DFT results

Fm-3m LaP(100) on Ima2 Ba2In2O5(100) | r2SCAN+rVV10 | d_min (film–substrate) 2.13 Å
tetragonal ZrSiSe (001) on top of cubic CoAl2O4 (100) | r2SCAN+rVV10 | d_min (film–substrate) 2.29 Å
MgCu4ZnAl2 [P4/mmm, #123] | r2SCAN | imaginary part of the interband dielectric function at 0.5 eV 26 | imaginary part of the interband dielectric function at 0.75 eV 8.1 | imaginary part of the interband dielectric function at 1 eV 5.3 | imaginary part of the interband dielectric function at 1.25 eV 5.7 | imaginary part of the interband dielectric function at 1.5 eV 8.6 | imaginary part of the interband dielectric function at 2 eV 28
BiMgVO5 [P2_1/c, #14], temperature: 300, mass of: Bi, mass: 45.0 | Boltzmann equation in the hybrid HSE06, with Bi's mass set to 45 | κC/(κP + κC) at T = 300 K (phonon BTE, HSE06, mass substitution on one element) 18.85 % | four-phonon scattering fraction for heat-carrying phonons at 300 K (BTE, HSE06, one element's mass changed) 9.2 % | phonon mean free path at 50% cumulative lattice thermal conductivity at 300 K (BTE, HSE06, one element's mass changed) 24.6 nm | κ_lat(300 K) along the a axis from the BTE with HSE06 force constants and mass substitution on one element 3.39 W m-1 K-1 | HSE06 phonon thermal conductivity in the b direction at 300 K from Boltzmann transport theory with one element's mass artificially altered 2.71 W m-1 K-1 | κph parallel to c at 300 K from the Peierls–Boltzmann equation at the HSE06 level, with one element assigned a different mass 3.57 W m-1 K-1